SiSn [Imm2] / GFN1-xTB (tight binding) / volume of the unit cell: 325.2 Å³ / number of formula units Z: 6
FrNa3I4 [#65] / PET-MAD-S 1.6 (machine-learned potential) / volume of the unit cell: 649.2 Å³ / number of formula units Z: 2
Ga2AlBSb4 [#111] / DFT (r2SCAN) / volume of the unit cell (8 atoms): 208.6 Å³
BaIrIn2 [#63] / DFT (r2SCAN) / volume of the unit cell: 421.0 Å³ / number of atoms in the cell: 16 / volume per atom: 26.31 Å³
SnGe2SiO8 [Immm] / PET-OMAD-S (machine-learned potential) / volume of the unit cell: 233.4 Å³ / number of formula units Z: 2
LiYAuAl [#216] / MACE-MPA-0 (machine-learned potential) / volume of the unit cell (Z = 4): 303.5 Å³
C15 SrAl2 / PW91 / volume of the unit cell: 569.3 Å³ / number of atoms in the cell: 24
Ga2NP [#156] / DFT (r2SCAN) / volume of the unit cell (Z = 2): 124.5 Å³
LiBO2 [I-42d] / SOGGA / volume of the unit cell (Z = 4): 114.4 Å³ / volume per atom: 7.149 Å³
ZrSe2 [P-3m1] / PBE+D3(BJ) / volume of the unit cell: 72.95 Å³ / number of atoms in the cell: 3
Ni5PdIn2 [#139] / DFT (r2SCAN) / volume of the unit cell: 212.6 Å³ / number of atoms in the cell: 16
In2Ga4PSb5 [Pm] / SevenNet-l3i5 (machine-learned potential) / volume of the unit cell (12 atoms): 361.4 Å³